DFT results

r2SCAN, harmonic, at constant volume run on gurimite (Ba3V2O8) finished: harmonic heat capacity at 298 K by r2SCAN = 254 J/(mol K)
r2SCAN run on Zr7Co2Se2 (Imm2) finished: energy above hull = 9 meV/atom, cohesive energy = 5.63 eV/atom, states at Fermi level = 0.90 per eV per atom, unenhanced Sommerfeld coefficient = 23.4 mJ/(mol K²), density = 7.05 g/cm³